Computed values

Task: estimate the r2SCAN meta-GGA result for CaSc4O6 [Cmcm].
Answer: DOS at the Fermi level 0.32 per eV per atom

Task: estimate the r2SCAN meta-GGA result for ScMgRhCu [F-43m].
Answer: DOS at the Fermi level 0.66 per eV per atom

Task: estimate the r2SCAN meta-GGA result for V3Ir2Ga3 [P-62m].
Answer: DOS at the Fermi level 0.59 per eV per atom

Task: estimate the r2SCAN+rVV10 result for PdIrSe4 [P2/m].
Answer: DOS at the Fermi level 0.28 per eV per atom

Task: estimate the r2SCAN meta-GGA result for SrNiPdGa [R3m].
Answer: DOS at the Fermi level 0.50 per eV per atom

Q: What does r2SCAN meta-GGA give for LaNb2O6 [C2/m]?
A: The DOS at the Fermi level is 0.078 per eV per atom.

Task: estimate the r2SCAN meta-GGA result for La2Pt3P [Fmmm].
Answer: DOS at the Fermi level 0.39 per eV per atom

Task: estimate the r2SCAN meta-GGA result for Pd12Sn3As [P4/mmm].
Answer: DOS at the Fermi level 0.22 per eV per atom